formula  space group  method  result
NbTiN2  C2  DFT (PBEsol)  unit-cell volume 237.9 Å³; number of atoms in the cell 24
TiNb4Si2Sb  I4/mcm  r2SCAN meta-GGA  volume of the unit cell (32 atoms) 540.2 Å³
In2AgAuAs4  P-1, no. 2  MS-B86bl  unit cell volume 178.0 Å³; number of formula units Z 1
YbHfO3  Pm-3m, no. 221  DFT (PBE)  cell volume V 69.90 Å³; number of atoms in the cell 5
Rb2KInBr4  P2/m  optB88-vdW  unit-cell volume 307.8 Å³; number of atoms in the cell 8
Sc23WSe24S24  P1, no. 1  r2SCAN meta-GGA  volume of the unit cell 1526 Å³; number of atoms in the cell 72
In4NP2Bi  P3m1  DFT (PBEsol)  cell volume V (Z = 1) 201.9 Å³
Cu3Ga3Se4S2  C2  HSE06 hybrid DFT  unit cell volume (24 atoms) 504.5 Å³; volume per atom 21.02 Å³
BaPbMgTe3  P21/m  r2SCAN+rVV10  unit cell volume 447.4 Å³; number of formula units Z 2; volume per atom 37.28 Å³
In4AlN3Sb2  Cm, no. 8  r2SCAN meta-GGA  cell volume V 420.5 Å³; number of formula units Z 2
Zr2TaMn3  P4/mmm, no. 123  SevenNet-l3i5 (machine-learned potential)  volume of the conventional unit cell (Z = 1) 96.79 Å³
Pb4STeSe2  P21/m  r2SCAN meta-GGA  volume of the unit cell 480.2 Å³; number of atoms in the cell 16
ScHf3Ti2  Amm2, no. 38  DFT (PBEsol)  cell volume 241.5 Å³; number of formula units Z 2
TaMoS4  R3m, no. 160  r2SCAN+rVV10  cell volume (hexagonal axes) 337.0 Å³; number of atoms in the cell 18; volume per atom 18.72 Å³
ScBiTe3  P-1, no. 2  SevenNet-l3i5 (machine-learned potential)  unit cell volume 695.6 Å³; number of formula units Z 4
AgZn2AlO4  I-42m, no. 121  r2SCAN meta-GGA  unit-cell volume (16 atoms) 193.8 Å³
SrCa2H4Te  P4/mmm, no. 123  r2SCAN meta-GGA  conventional cell volume (Z = 1) 144.6 Å³
TiNb2WN4  P3m1  rev-vdW-DF2  volume of the conventional unit cell 83.12 Å³; number of formula units Z 1; volume per atom 10.39 Å³
BaCu2O4  Fmmm  r2SCAN+rVV10  volume of the conventional unit cell (28 atoms) 429.0 Å³
Mg3WRh4  I4/mmm  r2SCAN meta-GGA  volume of the unit cell (Z = 2) 235.4 Å³
Sr3Al2In4  C2/m  HSE06 hybrid DFT  unit cell volume (18 atoms) 526.0 Å³; volume per atom 29.22 Å³
HfCuGa  P63/mmc, no. 194  r2SCAN meta-GGA  cell volume V 95.81 Å³; number of formula units Z 2
ScPt2Ge  Cmcm  DFT (PBEsol)  conventional cell volume (16 atoms) 261.3 Å³
HfTiW2Si4  Pmm2  SevenNet-0 (machine-learned potential)  volume of the unit cell 124.8 Å³; number of atoms in the cell 8